First-principles data

monoclinic CaLa₄Ru₂ in P2₁/m
functional: r2SCAN
states at the Fermi level per eV per atom of its element (Ca 3d): 0.32
states at the Fermi level per eV per atom of its element (La 5d): 0.64
states at the Fermi level per eV per atom of its element (La 4f): 0.053
states at the Fermi level per eV per atom of its element (Ru 4d): 0.30

orthorhombic Th₅AsS₄ in Immm
functional: r2SCAN
states at the Fermi level per eV per atom of its element (Th 6d): 0.68
states at the Fermi level per eV per atom of its element (Th 5f): 0.43
states at the Fermi level per eV per atom of its element (As 4s): 0.001
states at the Fermi level per eV per atom of its element (As 4p): 0.072
states at the Fermi level per eV per atom of its element (S 3p): 0.040